Simulation summary

r²SCAN gives CoNi14As (Amm2) a quadrupole coupling size (As) of 7.18 MHz and a highest NQR line (As) of 3.80 MHz.

SCAN0 gives Ca<sub>2</sub>SeH<sub>2</sub> (I4/mmm) a calculated band gap of 3.94 eV.

r²SCAN gives ScIrAl<sub>5</sub> (P4/mmm) a states at the Fermi level per eV per atom of its element (Sc 3d) of 0.54, a states at the Fermi level per eV per atom of its element (Ir 5d) of 0.27 and a states at the Fermi level per eV per atom of its element (Al 3p) of 0.18.

r²SCAN predicts that Ti<sub>4</sub>SiN<sub>2</sub> (Cmcm) has a states at the Fermi level of 0.51 per eV per atom.

r²SCAN gives SrMgPdGa (R3m) a field gradient Vzz (Ga) of 4.21 ×10²¹ V/m², a field gradient's asymmetry (Ga) of 0.00, a quadrupole coupling size (Ga) of 17.4 MHz and a highest NQR line (Ga) of 8.69 MHz.

r²SCAN+rVV10 predicts that Fd-3m ZrMo2(111) on Pbcm PbO(100) (remark: this method failed a lab check: work of separation) has a work of separation of 1.71 J/m².

r²SCAN predicts that BeCN<sub>2</sub> (Pna2<sub>1</sub>) has a net magnetic moment of 0.00 μB per atom.

r²SCAN predicts that Y2Co15Cu2 (R-3m) has a formation energy of -0.05 eV per atom.

MS2 predicts that copper iron diselenide (P-42m) has a formation energy of -0.23 eV per atom.

r²SCAN+rVV10 predicts that RaThSb<sub>2</sub> (R-3m) has an energy above hull of 0.0 meV/atom, a cohesive energy of 4.58 eV/atom, a density of 7.46 g/cm³ and a formation energy with spin-orbit coupling of -1.188 eV/atom.

r²SCAN predicts that NiGeP (Pmn21) has a mean Bader charge (Ni) of -0.03 e, a mean Bader charge (Ge) of 0.30 e and a mean Bader charge (P) of -0.28 e.

r²SCAN gives ordered Mg<sub>0.5</sub>Zn<sub>0.5</sub>O (P3m1) a mean phonon frequency (Mg) of 360 cm-1, a mean phonon frequency (Zn) of 185 cm-1 and a mean phonon frequency (O) of 451 cm-1.